First-principles data

Compound	Functional	Remark	Calculated band gap of the dielectric [eV]
amorphous Y0.9Ge0.1O1.55 on 4H-SiC	dielectric-dependent PBE0	a learned potential made the glass	5.668
a-Y₀.₇Zr₀.₃O₁.₆₅ deposited on GaN	dielectric-dependent PBE0	a learned potential made the glass	6.031
amorphous TaYO4 on SiGe3	dielectric-dependent PBE0	a learned potential made the glass; this method failed its lab check	5.930
amorphous Si0.8P0.2O2.1 on 4H-SiC	dielectric-dependent PBE0	a learned potential made the glass	9.23